Simulation summary

GGA-PBE run on cubic FeAg3 (space group #221) (remark: not the ground state) finished: unit cell volume = 67.15 Å³, number of atoms in the cell = 4
r2SCAN meta-GGA run on monoclinic Cd5ZnO6 (space group #12) finished: cell volume (Z = 2) = 299.5 Å³
GGA-PBE run on rhombohedral gallium nitride (GaN) (space group #166) finished: unit-cell volume (hexagonal axes) = 150.5 Å³, number of atoms in the cell = 12, volume per atom = 12.54 Å³
revPBE run on monoclinic Li2In2SiSe6 (space group #9) finished: cell volume = 1227 Å³, number of formula units Z = 4
r2SCAN+D3(BJ) run on C16H4Cl4N4 (space group P-1) finished: unit cell volume = 350.3 Å³, number of atoms in the cell = 28
GGA-PBEsol run on Al2In2P3As (space group P3m1) finished: unit cell volume = 187.6 Å³, number of atoms in the cell = 8
r2SCAN meta-GGA run on tetragonal Ca2VPt4Ge3 (space group #115) finished: unit cell volume = 183.8 Å³, number of formula units Z = 1, volume per atom = 18.38 Å³
PET-OMAD-S (machine-learned potential) run on Ni5Ge3 (space group C2/c) finished: unit cell volume = 382.6 Å³, number of atoms in the cell = 32
r2SCAN+SOC run on tetragonal Tl3BiTe4 (space group #139) finished: unit cell volume = 536.0 Å³, number of formula units Z = 2, volume per atom = 33.50 Å³
GGA-PBEsol run on orthorhombic ordered Na0.5Li0.5TaS3 (space group #65) finished: cell volume = 393.8 Å³, number of atoms in the cell = 20
GGA-PBE run on CuAu-ordered AlGaN2 finished: conventional cell volume = 44.87 Å³, number of formula units Z = 1
r2SCANh run on cubic AcGaO3 (space group #221) finished: unit cell volume = 60.85 Å³, number of formula units Z = 1
SevenNet-l3i5 (machine-learned potential) run on tetragonal Sc3HfCu2 (space group #99) finished: unit cell volume (Z = 1) = 115.5 Å³
AM05 run on tetragonal CaMg2Ag2 (space group #139) finished: unit cell volume (Z = 2) = 229.6 Å³, volume per atom = 22.96 Å³
vdW-DF-cx run on Zn4C (space group Pm-3m) finished: cell volume (5 atoms) = 69.75 Å³, volume per atom = 13.95 Å³
GGA-PBEsol run on Mn5Al (space group P4/mmm) finished: unit-cell volume (Z = 1) = 65.67 Å³, volume per atom = 10.95 Å³
RPBE run on orthorhombic Ru11Rh (space group #25) finished: unit cell volume = 167.8 Å³, number of atoms in the cell = 12
HSE06 hybrid DFT run on trigonal Zn8SeTe7 (space group #156) finished: volume of the conventional unit cell = 452.6 Å³, number of formula units Z = 1, volume per atom = 28.29 Å³
PET-MAD-S 1.6 (machine-learned potential) run on hcp lithium finished: cell volume V = 42.27 Å³, number of atoms in the cell = 2
SOGGA run on cubic IrPd3 (space group #221) finished: unit-cell volume (Z = 1) = 56.69 Å³
revPBE run on NaCu4Se3 (space group P4/mmm) finished: volume of the conventional unit cell = 155.9 Å³, number of formula units Z = 1
r2SCAN+rVV10 run on triclinic C15H10ClNO (space group #2) finished: unit cell volume = 557.8 Å³, number of atoms in the cell = 56, volume per atom = 9.960 Å³
PET-OMat-S (machine-learned potential) run on monoclinic FeCo2NiB4 (space group #6) finished: unit cell volume = 62.66 Å³, number of formula units Z = 1
DFT-LDA run on trigonal Ti2SnSSe5 (space group #156) finished: unit cell volume = 194.1 Å³, number of formula units Z = 1